1. iron(II) sulfide (P63/mmc, #194): r2SCAN (remark: doubtful) average band velocity magnitude at EF 2.756 10⁵ m/s